First-principles data

| Crystal | Space group | Method | Electron mass in the lightest direction [m_e] | Electron mass in the heaviest direction [m_e] | Electron density of states mass [m_e] | Effective density of conduction states at 300 K [per cm³] | Hole mass [m_e] | Hole mass in the lightest direction [m_e] |
|---|---|---|---|---|---|---|---|---|
| SrRu2O8 | R-3, #148 | DFT-HSE06 | 6.0 | 16 | 7.5 | 5.2e+20 | 14 | 11 |
| CaAgP | P-62m, #189 | HSE06+SOC | 0.038 | 0.11 | 0.066 | 4.2e+17 | 0.11 | 0.042 |
| VCoGe | Pnma | DFT-HSE06 | 0.83 | 1.8 | 2.1 | 7.7e+19 | 1.4 | 1.2 |